compound	space group	functional	energy of the cheapest swap of two unlike atoms [eV]
ordered InAs<sub>0.25</sub>P<sub>0.75</sub>	Amm2	r2SCAN+rVV10	3.24